DFT results

Compound	Symmetry	Functional	Unit-cell volume (Z = 2) [Å³]
Sc₃OsC₄	Immm	DFT (r2SCAN)	184.5